DFT results

DFT (LDA) run on Sr2IrZn (Cm) finished: cell volume = 236.0 Å³, number of formula units Z = 2
MACE-MPA-0 (machine-learned potential) run on HfZrGa (P4/nmm) finished: cell volume (Z = 2) = 123.0 Å³, volume per atom = 20.50 Å³
r2SCAN+U run on Sr4FeOsO8 (Cmmm) finished: cell volume = 387.8 Å³, number of formula units Z = 2
PET-MAD-S 1.6 (machine-learned potential) run on Cs3RbBa4I12 (Pm) finished: cell volume = 992.0 Å³, number of formula units Z = 1